First-principles data

According to r2SCAN, hexagonal TaPdCu [#187] has a conventional cell volume (Z = 1) of 43.90 Å³. At the r²SCAN+rVV10 level, triclinic K₃AgCu₂O₆ [#2] shows a volume of the unit cell of 170.9 Å³, a number of formula units Z of 1 and a volume per atom of 14.24 Å³. According to r2SCAN, hexagonal CaPdAl₉ [#194] has a volume of the unit cell of 403.5 Å³ and a number of atoms in the cell of 22. At the r2SCAN level, cubic AgBC₄N₄ (silver tetracyanoborate) [#215] shows a volume of the unit cell of 188.8 Å³ and a number of formula units Z of 1. At the r2SCAN level, tetragonal Mg₂Co₂P [#127] shows a unit-cell volume of 139.3 Å³, a number of atoms in the cell of 10 and a volume per atom of 13.93 Å³. At the HSE06 level, orthorhombic BeZn₂SSe₂ [#44] shows a conventional cell volume of 239.1 Å³ and a number of formula units Z of 2. According to r2SCAN, LiBa32Y16O48F15 [Cm] has a volume of the conventional unit cell of 4207 Å³ and a number of formula units Z of 2. At the r2SCAN level, triclinic AgZn₃InS₅ [#1] shows a conventional cell volume (Z = 2) of 428.8 Å³. According to PBEsol, Ir3Cd7 [Im-3m] has a unit cell volume (40 atoms) of 809.1 Å³. At the TM level, hexagonal Ni₃Ag₃Sn₂ [#187] shows a unit-cell volume of 122.2 Å³ and a number of formula units Z of 1. According to PBEsol, rhombohedral HfTiC [#160] has a cell volume (hexagonal axes) of 129.7 Å³, a number of formula units Z of 3 and a volume per atom of 14.41 Å³. At the r2SCAN level, Na4Ga3Ge3O12(OH) [Cc] shows a volume of the unit cell of 1440 Å³ and a number of atoms in the cell of 96.